When an Ag2GeO3(011) slab (space group P2_12_12_1) (a half layer of Ag termination above Ag) is calculated with DFT (r2SCAN), the shift of the outer Ag atoms toward the vacuum, relative to the slab midplane is -0.71 angstrom.
When PtGa2Al (space group Cmcm) is calculated with DFT (r2SCAN), the average interband dielectric loss factor ε″ over the 800–2500 nm band is 27.
We ran DFT (r2SCAN) on Cs2URu3O12 (space group R-3m) and found that its Bader volume averaged over Cs sites is 35.8 Å3, its Bader volume averaged over U sites is 14.2 Å3, its Bader volume averaged over Ru sites is 9.6 Å3 and its Bader volume averaged over O sites is 13.7 Å3.
When Mg3PBr3 (space group Pm-3m) is calculated with hybrid DFT (HSE06), the conduction-band effective mass is 0.30 m₀.
We ran DFT (r2SCAN) on GdCr2Si2 (space group I4/mmm) and found that its free-carrier plasma frequency is 3.11 eV, its Fermi-surface rms average of vF is 3.64 ×10⁵ m/s, its figure of merit ρ0λ is 20.1 ×10⁻¹⁶ Ω m², its minimum unscreened plasma frequency is 2.74 eV, its maximum plasma energy ħω_p is 3.28 eV and its ρ0λ along the best axis is 18.7 ×10⁻¹⁶ Ω m².
We ran DFT (r2SCAN) on InAl4S7 (space group Pmn2_1) (temperature: 300 K) and found that its κL is 3.2 W m⁻¹ K⁻¹, its phonon thermal conductivity of the isotopically pure crystal is 3.3 W m⁻¹ K⁻¹, its lattice thermal conductivity of a polycrystal with 100 nm grains is 1.9 W m⁻¹ K⁻¹, its lattice contribution to the thermal diffusivity is 2.2 mm²/s, its CV/V is 1.46 MJ/(m³ K) and its Cv-weighted anharmonic phonon linewidth as % of frequency is 1.3.
When Pd2CuAl (space group P4/mmm) is calculated with DFT (r2SCAN), the C_abs/V of a small sphere in water (400–700 nm) is 24 μm²/μm³ and the C_abs/V of a small sphere in water (700–1350 nm) is 5.0 μm²/μm³.
When Rb2Pu3AsO12 (space group P1) is calculated with DFT (r2SCAN), the conduction-band effective mass is 6.60 m₀.
We ran DFT (PBEsol) on CuPS3 (space group P4_2/mnm) (at a pressure of 8 GPa) and found that its atomic volume is 16.8 Å³ per atom.
When the 121Sb Mössbauer spectrum of In14BiSb (space group Amm2) is calculated with DFT (r2SCAN), the Sb Mössbauer shift δ (w.r.t. InSb) is -2.47 mm/s, the Sb quadrupole interaction eQV_zz is -4.92 mm/s, the principal EFG component Vzz at the Sb site is 11.2 ×10²¹ V/m² and the EFG asymmetry (Sb) is 0.43.
We ran DFT (PBEsol) on LaInN (space group P4/nmm) (remark: without LO-TO splitting) and found that its highest Γ-point phonon frequency is 479 cm-1.
We ran DFT (r2SCAN) on a Ca2TiO4(001) slab (space group I4/mmm) (O termination above Ca) and found that its scalar surface stress ½ Tr f (positive if tensile) is 0.8 N/m.